Calculated properties

Formula; Space group; Case; Theory; Result
AgBa2TeO6; Fm-3m, No. 225; -; DFT (r2SCAN); "magnetization 0.021 T; degree of spin polarisation at the Fermi energy -11 %"
In2NiCa2; C2/m, No. 12; -; DFT (r2SCAN); V/N 25.1 A^3/atom
CuKC2; P42/mmc, No. 131; -; DFT (r2SCAN); "bulk/shear modulus ratio 2.07; longitudinal sound velocity 4.81 km s⁻¹; shear wave velocity 2.61 km s⁻¹; average acoustic velocity 2.91 km s⁻¹; Debye temperature 307 K; theoretical minimum κ_L 0.70 W/mK"
Zn4IrMn; C2/m, No. 12; +0.5% uniaxial deformation along [100]; DFT (r2SCAN); "DOS near E_F (about ±0.4 eV) 0.226 states/eV per atom; maximum local spin moment 4.000 μB; strain-induced change in total energy 0.186 meV atom⁻¹; stress along the uniaxial loading direction (positive for tension) 0.891 GPa"